compound & symmetry & case & functional & lattice thermal conductivity along the a axis within a single 100 nm grain [W m⁻¹ K⁻¹] & lattice thermal conductivity along the b axis within a single 100 nm grain [W m⁻¹ K⁻¹] & c-axis lattice thermal conductivity of a single 100 nm grain [W m⁻¹ K⁻¹] \\
\hline
β-Ca3Al2N4 & - & evaluated at temperature T = 600 K & DFT (r2SCAN) & 2.5 & 2.8 & 2.8 \\
Sr5CaTe6 & C2/m, #12 & evaluated at temperature T = 300 K & r2SCAN+rVV10 & 4.7 & 4.0 & 4.7 \\
chalcocyanite (cupric sulfate) & - & evaluated at temperature T = 300 K & DFT (r2SCAN) & 2.4 & 2.2 & 1.6 \\
SrZnCr2O8 & R-3, #148 & evaluated at temperature T = 300 K & DFT (r2SCAN) & 1.3 & 1.3 & 0.97 \\